DFT results

Compound & Space group & Method & Unit cell volume [Å³] & Number of atoms in the cell \\
\hline
HfNbMn$_{3}$Al & P6$_{3}$mc & DFT (r2SCAN) & 186.1 & 12 \\